DFT results

DFT-r2SCAN predicts that MoSe2 (P4_2/mnm) has a unit cell volume of 128.9 Å³ and a number of atoms in the cell of 6. DFT-PBEsol predicts that LuTe2 (P4/nmm) has a unit cell volume (6 atoms) of 162.8 Å³ and a volume per atom of 27.14 Å³. DFT-r2SCAN predicts that PbS (Pm-3m) has a unit cell volume (Z = 1) of 48.12 Å³. r2SCAN+D3 gives grossular garnet Al2Ca3Si3O12 a unit cell volume (Z = 8) of 1646 Å³. revPBE+D3 gives B1 RbCl a unit cell volume of 296.2 Å³ and a number of atoms in the cell of 8. DFT-PBEsol predicts that ZrAl3 (P4/mmm) has a unit cell volume of 70.63 Å³ and a number of formula units Z of 1. PET-OMAD-S (machine-learned potential) gives Ag3NaCl4 (Pm-3m) a unit cell volume of 163.9 Å³ and a number of atoms in the cell of 8. EAM (force field) gives Cu7Ni (Cmmm) a unit cell volume of 187.5 Å³ and a number of atoms in the cell of 16. DFT-PBEsol predicts that LiInGe2O6 (R3) has a unit cell volume (hexagonal axes) of 295.5 Å³ and a number of atoms in the cell of 30. DFT-PBEsol predicts that NiIr3 (P-6m2) has a unit cell volume (4 atoms) of 53.38 Å³ and a volume per atom of 13.35 Å³. SevenNet-l3i5+D3(BJ) (machine-learned potential) predicts that half-Heusler IrTiAs has a unit cell volume (12 atoms) of 205.9 Å³. DFT-PBEsol gives HgMg2Se3 (C2/m) a unit cell volume (Z = 4) of 512.7 Å³. LAK gives In2NP (P3m1) a unit cell volume of 169.2 Å³ and a number of formula units Z of 2. HSE03 predicts that Ni5Co (P4/mmm) has a unit cell volume (Z = 1) of 66.57 Å³. r2SCAN+rVV10 predicts that CsAuSn15Te15 (P1) has a unit cell volume of 1030 Å³, a number of formula units Z of 1 and a volume per atom of 32.20 Å³. DFT-HSE06 gives FeGdO3 (Pnma) a unit cell volume (20 atoms) of 229.6 Å³.